DFT results

| formula | space group | method | remark | result |
|---|---|---|---|---|
| orthorhombic Ca1 Ni4 O6 | Cmcm, #63 | r2SCAN meta-GGA | - | magnetic moment 0.00 μB per formula unit |
| Na12Sr4Cd4GeTe12 | I23 | r2SCAN meta-GGA | - | total magnetic moment per formula unit 0.00 μ_B |
| tetragonal As2 Fe2 K1 | I4/mmm, #139 | DFT-LDA | other calculations of this phase find no net moment | magnetic moment 1.74 μB per formula unit |
| monoclinic Ba1 Cu3 Ni4 O28 P8 | P2, #3 | r2SCAN+U | - | magnetic moment 0.00 μB per formula unit |
| trigonal N2 Sr1 Zn2 | P-3m1, #164 | r2SCAN meta-GGA | - | total spin moment 0.00 μB/formula unit |
| tetragonal Al4 Mn3 Pd1 Y2 | P-4m2, #115 | r2SCAN meta-GGA | another spin order may be lower | net magnetic moment 11.29 μB per formula unit |
| triclinic F6 Mn1 Sn1 | P-1, #2 | r2SCAN meta-GGA | - | total spin moment per formula unit 0.00 μB |
| FeCoB2 | Pmc21 | DFT (PBEsol) | other calculations of this phase find no net moment | magnetic moment 1.01 μB/formula unit |
| RuO2 | P42/mnm | B3LYP | in its own antiferromagnetic order | total spin moment 0.00 μB per formula unit |
| rutile-type osmium dioxide | - | DFT (PBEsol) | - | total spin moment per formula unit 0.00 μB |
| cubic Ag1 Fe1 Ir2 | Fm-3m, #225 | DFT (PBEsol) | another spin order may be lower | total magnetic moment per formula unit 3.41 μ_B |
| hexagonal B2 Co13 U3 | P6/mmm, #191 | r2SCAN meta-GGA | - | magnetic moment 7.31 μB/formula unit |
| triclinic Cr1 Si15 Ta48 | P1, #1 | r2SCAN meta-GGA | - | magnetic moment 0.00 μB per formula unit |
| tetragonal Cd1 Hg1 Mg2 Se4 | I-42m, #121 | r2SCAN+rVV10 | - | total magnetic moment per formula unit 0.00 μB |
| tetragonal BaCoS2 | P4/nmm, #129 | DFT (PBEsol) | - | magnetic moment 0.10 μB per formula unit |
| tetragonal Fe1 Ge1 Hf1 | I4/mmm, #139 | mBEEF | - | M_tot 1.79 μB per formula unit |
| trigonal H1 Mo5 Ta1 Te8 | P31, #144 | r2SCAN meta-GGA | - | total spin moment per formula unit 0.00 μB |
| LaY2Hf6N9 | P-31m | r2SCAN meta-GGA | - | net magnetic moment 0.00 μB/formula unit |
| hexagonal Cd1 N1 Zr2 | P63/mmc, #194 | r2SCAN meta-GGA | - | total magnetic moment 0.00 μB/formula unit |
| cubic Ga1 Mn1 | Pm-3m, #221 | DFT (PBEsol) | another spin order may be lower | magnetic moment 1.80 μB/formula unit |
| rhombohedral Ni2 Sb3 Te1 | R-3, #148 | r2SCAN meta-GGA | - | net moment per formula unit 0.00 μB |
| hexagonal Co6 Ge6 V1 | P6/mmm, #191 | DFT (PBEsol) | another spin order may be lower | total magnetic moment per formula unit 1.12 μ_B |
| monoclinic As1 Fe3 Ni1 Sb7 | Pm, #6 | DFT (PBE) | another spin order may be lower | magnetic moment 1.86 μB/formula unit |
| Y6Fe2Sb | Immm | r2SCAN meta-GGA | - | net magnetic moment 1.83 μB/formula unit |